DFT results

According to r2SCAN, BaRhSbF (P4/nmm) has a formation energy relative to the convex hull of 1 meV/atom, a cohesive energy per atom of 4.81 eV atom⁻¹, a N(E_F) of 0.34 per eV per atom, a band-structure Sommerfeld coefficient γ_band of 3.24 mJ/(mol K²), a theoretical density of 6.89 g/cc and a spin-orbit-corrected formation energy per atom of -2.078 eV atom⁻¹.

At the r2SCAN level, CsTi2OSe2 (P4/mmm) shows a formation energy relative to the convex hull of 0.0 meV/atom, a cohesive energy per atom of 4.95 eV atom⁻¹, a N(E_F) of 0.23 per eV per atom, a band-structure Sommerfeld coefficient γ_band of 3.24 mJ/(mol K²) and a theoretical density of 4.96 g/cc.